First-principles data

MgHgTe2 (R3m, rhombohedral) / MS0 / unit cell volume (hexagonal axes): 408.9 Å³ / number of atoms in the cell: 12
Y2GaAu (Amm2, orthorhombic) / DFT (r2SCAN) / unit cell volume: 190.6 Å³ / number of formula units Z: 2
LaC8 (P6/mmm, hexagonal) / DFT (r2SCAN) / unit cell volume (Z = 1): 101.3 Å³
Y2CoO4 (Cmce, orthorhombic) / PBE+U / unit cell volume: 352.5 Å³ / number of atoms in the cell: 28
C6H4BClF3AsO2 (C2/c, monoclinic) / SevenNet-0+D3(BJ) (machine-learned potential) / volume of the unit cell (144 atoms): 1838 Å³
Hf2TaSe6 (R-3, rhombohedral) / r2SCAN+D3(BJ) / unit cell volume (hexagonal axes, Z = 3): 644.3 Å³ / volume per atom: 23.86 Å³
rock-salt SnTe / DFT (LDA) / unit cell volume (Z = 4): 245.6 Å³
Rb2TlPuCl6 (P21/c) / r2SCAN+U / unit cell volume (20 atoms): 691.8 Å³
Bi2Mg3Cl12 (P312) / r2SCAN+rVV10 / unit cell volume: 421.6 Å³ / number of formula units Z: 1
MoO3 (R3c) / r2SCAN+U / cell volume (hexagonal axes): 322.3 Å³ / number of formula units Z: 6
Chevrel-phase MgMo3Se4 (P-1, triclinic) / r2SCAN+rVV10 / cell volume V (16 atoms): 318.7 Å³
SbAsO5 (C2, monoclinic) / r2SCAN+rVV10 / volume of the unit cell: 291.2 Å³ / number of atoms in the cell: 28
GaSb / PET-OMat-S (machine-learned potential) / cell volume V (Z = 4): 240.1 Å³ / volume per atom: 30.01 Å³
Ca2P (I41/amd) / DFT-PBEsol / unit-cell volume: 390.0 Å³ / number of formula units Z: 4
Ag2Si4O9 (P1, triclinic) / DFT (r2SCAN) / cell volume: 229.7 Å³ / number of atoms in the cell: 15
C24H16Cl4I2N4O4Ru2 (P-1) / r2SCAN+rVV10 / volume of the conventional unit cell (Z = 1): 742.6 Å³